Computed values

We ran HSE06 on orthorhombic InNaOS (Pmc2₁) and found that its calculated band gap is 3.17 eV.